{"compound": "ZrCoGe2", "space_group": "P4/nmm", "method": "r2SCAN", "size of the Co NMR quadrupolar coupling C_Q [MHz]": 7.16, "frequency of the uppermost Co NQR line [MHz]": 1.53}
{"compound": "WMo3Te6Se2", "space_group": "P-6m2", "method": "r²SCAN+rVV10", "E_hull [meV atom⁻¹]": 27, "cohesion energy [eV atom⁻¹]": 4.26, "calculated density [g/cm³]": 7.94, "spin-orbit-corrected formation energy per atom [eV atom⁻¹]": -0.344}
{"compound": "VAgAl2", "space_group": "P4/mmm", "method": "r2SCAN", "net magnetic moment μ [μB/atom]": 0.00}
{"compound": "amorphous As2Te3", "method": "r²SCAN+rVV10", "remark": "a learned potential made the glass; its conductivities tend to be high", "amorphous limit of thermal conductivity (Cahill–Pohl) at 300 K [W/(m·K)]": 0.25, "Cahill-Pohl minimum thermal conductivity at high temperature [W/(m·K)]": 0.25, "longitudinal wave velocity [km/s]": 2.23, "transverse speed of sound [km/s]": 1.19}
{"compound": "Ni5Se4O12Cl2", "space_group": "P-1, No. 2", "method": "r²SCAN+U", "E_hull [meV atom⁻¹]": 0.0, "calculated density [g/cm³]": 4.35}
{"compound": "RuAg3Ca2O6", "space_group": "C2/m, No. 12", "system": "at 300 kelvin", "method": "r2SCAN", "phonon frequency below which 50% of the heat is carried for a grain size of 100 nm [cm⁻¹]": 119, "phonon frequency below which 90% of the heat is carried for a grain size of 100 nm [cm⁻¹]": 241}
{"compound": "TaGaBaO5", "space_group": "C2/c, No. 15", "method": "HSE06", "atomic volume [Å³/atom]": 14.5}
{"compound": "SiO2", "space_group": "P-1, No. 2", "method": "r2SCAN", "E_hull [meV atom⁻¹]": 19, "cohesion energy [eV atom⁻¹]": 6.45, "calculated density [g/cm³]": 1.71, "experimental value": "SiO2 (α-quartz, P3121): cohesive energy = 6.3861 eV per atom (0 K); SiO2 (α-tridymite): density = 2.27 g/cm³ (298 K)"}
{"compound": "Mg4RbSb3", "space_group": "P4/mmm, No. 123", "system": "under 2 GPa", "method": "r2SCAN", "remark": "without LO-TO splitting", "highest phonon wavenumber at q = 0 (without LO–TO splitting) [cm⁻¹]": 290}
{"compound": "AuCuSr2As2", "space_group": "P-6m2, No. 187", "method": "r2SCAN", "DOS at E_F with SOC [per eV per atom]": 0.016}
{"compound": "Ga5CoYb", "space_group": "P4/mmm, No. 123", "method": "r2SCAN", "average Bader charge of Yb [e]": 1.26, "average Bader charge of Co [e]": -0.58, "average Bader charge of Ga [e]": -0.14}
{"compound": "Ni3S2(10-11) (R32)/HfTe3(001) (P2_1/m)", "method": "r²SCAN+rVV10", "work of interfacial separation [J m⁻²]": 0.70, "minimum distance across the interface d_min [Å]": 2.63, "contact potential difference [eV]": -0.20}
{"compound": "Ba3As14(010) (P2_1/c)/CuInSe2(110) (I-42d) interface", "method": "r²SCAN+rVV10 with HSE06 band edges", "valence band offset (Ba3As14 relative to CuInSe2) [eV]": -0.805, "conduction band offset (Ba3As14 relative to CuInSe2) [eV]": 0.212}
{"compound": "NbHf2Te6", "space_group": "C2/m, No. 12", "system": "freestanding sheet, 2 monolayers", "method": "LDA", "mean density of states in a window of roughly ±0.2 eV centred on E_F [states/eV per atom]": 0.519}
{"compound": "CsLaSeTe", "space_group": "R3m, No. 160", "method": "PBEsol", "bulk modulus B_0 [GPa]": 30}
{"compound": "Pt8YP2", "space_group": "C2/m, No. 12", "method": "r2SCAN", "bulk modulus B_0 [GPa]": 197}
{"compound": "Na2CdSnS4", "space_group": "I-4", "method": "r2SCAN", "ordinary refractive index": 2.060, "refractive index for light polarized along the c axis": 2.057}
{"compound": "Sn2CdPb2S5", "space_group": "R-3m, No. 166", "system": "(11-20) slab, t_film = 4.1 Å", "method": "HSE06", "computed minimum direct band gap [eV]": 2.364}
{"compound": "Ta2Ra2O7", "space_group": "Cmcm, No. 63", "method": "r²SCANh", "computed bandgap [eV]": 4.29}
{"compound": "Cs2Sb2STe3", "space_group": "P1, No. 1", "method": "AM05", "atomic volume [Å³/atom]": 45.6}
{"compound": "In2CaBa2P4", "space_group": "C2/m, No. 12", "method": "r²SCAN+rVV10", "average Bader charge of Ba [e]": 1.37, "average Bader charge of Ca [e]": 1.43, "average Bader charge of In [e]": 0.78, "average Bader charge of P [e]": -1.43}
{"compound": "Cs3TlNp2Se6", "space_group": "C2/m", "method": "r²SCAN+rVV10", "E_hull [meV atom⁻¹]": 15, "cohesion energy [eV atom⁻¹]": 4.03, "calculated density [g/cm³]": 6.25, "spin-orbit-corrected formation energy per atom [eV atom⁻¹]": -1.451}
{"compound": "Nowotny–Juza ZnLiN", "method": "diffusion Monte Carlo on cohesion (with LDA's fixed nodes, against r²SCAN)", "change in cohesive energy on going from DFT to diffusion QMC [eV atom⁻¹]": 0.01}
{"compound": "Cu4Zr", "space_group": "I4/m, No. 87", "method": "r2SCAN", "ρλ along the worst axis [×10⁻¹⁶ Ω m²]": 18.4}
{"compound": "Sc5As3", "space_group": "P6_3/mcm, No. 193", "method": "r2SCAN", "θ_CW [K]": 164}
{"compound": "zinc-blende GaAs", "space_group": "F-43m", "method": "r²SCAN, quasi-harmonic to first order", "α_V/3 at 300 K (r2SCAN) [ppm/°C]": 6.4, "average linear thermal expansion coefficient from 300 to 1000 K calculated with r2SCAN [ppm/°C]": 7.0, "average Grüneisen parameter at 300 K (r2SCAN)": 0.816, "thermal pressure coefficient αK_T at 300 K calculated with r²SCAN [MPa/K]": 1.38, "experimental value": "linear thermal expansion coefficient = 6 10⁻⁶/K (298 K), Grüneisen parameter = 0.75 (high-temperature value, thermal expansion)"}
{"compound": "Nb8Ta", "system": "(100)-oriented film, ≈10 Å thick, Nb → Hf substitution at the outermost Nb sites", "method": "PBEsol", "mean density of states in a window of roughly ±0.2 eV centred on E_F [states/eV per atom]": 1.235}
{"compound": "LaScO3/La0.5Y0.5In0.25Lu0.75O3 heterojunction, coherently strained to (001)-oriented La0.5Y0.5In0.25Lu0.75O3", "method": "a dielectric-dependent hybrid + spin-orbit coupling", "remark": "this method failed a lab check: barrier for electrons", "conduction band offset (La0.5Y0.5In0.25Lu0.75O3 relative to LaScO3) [eV]": 0.053}
{"compound": "ZrCuKTeSe2", "space_group": "Cmcm, No. 63", "method": "r²SCAN+rVV10", "E_hull [meV atom⁻¹]": 17, "cohesion energy [eV atom⁻¹]": 4.34, "calculated density [g/cm³]": 5.05, "spin-orbit-corrected formation energy per atom [eV atom⁻¹]": -1.177}
{"compound": "TiCs3F7", "space_group": "P4/mbm, No. 127", "method": "r²SCAN + spin-orbit coupling", "valence-band spin splitting Δ_v [meV]": 0.00, "valence-band spin-splitting strength α_v [eV Å]": 0.00, "spin-orbit-induced spin splitting in the conduction band [meV]": 0.00, "spin-splitting strength α in the conduction band [eV Å]": 0.00}
{"compound": "MnCa5P4", "space_group": "Cm, No. 8", "method": "r2SCAN", "remark": "without LO-TO splitting", "highest phonon wavenumber at q = 0 (without LO–TO splitting) [cm⁻¹]": 354}
{"compound": "VSbF5", "space_group": "C2/c", "method": "r²SCAN+U", "electric field gradient (EFG) V_zz at vanadium nuclei [×10²¹ V/m²]": 4.82, "EFG asymmetry (V)": 0.76, "size of the V NMR quadrupolar coupling C_Q [MHz]": 6.06, "frequency of the uppermost V NQR line [MHz]": 1.22, "electric field gradient (EFG) V_zz at antimony nuclei [×10²¹ V/m²]": -23.1, "EFG asymmetry (Sb)": 0.74}